Crystal; Space group; System; Functional; Result
NaAg3Bi2Ni4V6O24; C2/c; -; r²SCAN+U; "density 5.80 g/cm³; energy above competing phases 16 meV/atom"
Cu2GaAlTe4; I-42m, no. 121; -; r²SCAN+rVV10; "elastic constant (C11) 81.3 GPa; elastic constant (C12) 47.6 GPa; elastic constant (C13) 46.9 GPa; elastic constant (C33) 82.5 GPa; elastic constant (C44) 36.9 GPa; elastic constant (C66) 37.4 GPa"
Fe5Co3B8; Pmm2, no. 25; substitutional C on the B site (CB) (site 6 of 8), doped with 6.25% carbon; PBEsol; "lattice constant a 2.814 Å; lattice constant b 3.001 Å; lattice constant c 14.44 Å; mean distance from the doped site to its 2 nearest neighbours 1.837 Å; change in volume per atom -0.483 %"
VOSe; C2/m; -; HSE06+D3; calculated band gap 0.00 eV
La5Au2Sn; I4/mcm; -; r2SCAN; net spin moment (with spin-orbit coupling) 1.05 μB per formula unit
ScAgZnAl; F-43m, no. 216; -; r2SCAN; "shear modulus 39.8 GPa; Young's modulus 105 GPa; Poisson ratio 0.32; density 6.02 g/cm³; hydrostatic bulk modulus 99.9 GPa; universal anisotropy index 1.9"
C51H33Cl3O4S4; P1, no. 1; -; LDA; mean electron mass 5.35 electron masses
Hf3MoAs6; Pmc21, no. 26; -; r²SCAN+rVV10; volume 18.4 Å³ per atom
Ba8SrMg2; C2/m, no. 12; -; r2SCAN; density 3.33 g/cm³
MnIr3; Pmm2, no. 25; -; r²SCAN with spin–orbit coupling; "orbital moments (spins along c, Mn) 0.064 μB; orbital moments (spins along b, Mn) 0.069 μB"
Ba2PdGa3; Pmm2; -; r2SCAN; volume 28.0 Å³ per atom
Sb2Se2S; R-3m; -; HSE06 with spin–orbit coupling; "undoped conductivity over relaxation time (300 K) 0.013 ×10¹⁸ per Ω m s; undoped conductivity over relaxation time (600 K) 0.22 ×10¹⁸ per Ω m s; undoped conductivity over relaxation time (900 K) 0.80 ×10¹⁸ per Ω m s"